DFT results

Crystal; Symmetry; Theory; Remark; Undoped Seebeck coefficient (a, 600 K) [μV/K]; Undoped Seebeck coefficient (a, 900 K) [μV/K]
ordered W0.5Mo0.5Se0.5S1.5; P3m1; r²SCAN + spin-orbit coupling; The undoped crystal's own electrons and holes change the coefficient by 10 μV/K or more up to 10¹⁹ per cm³ at 900 K, and the second set's often at heavier doping and lower temperature too. Those values hang on the gap, and on giving electrons and holes the same relaxation time. r2SCAN usually makes a gap too narrow. HSE06 gives these bands a gap of 1.08 eV; -129; -83